[DFT-r2SCAN] Al₃Sc₆InGa₂N₁₂ [P1̄]: volume of the conventional unit cell = 250.8 Å³, number of atoms in the cell = 24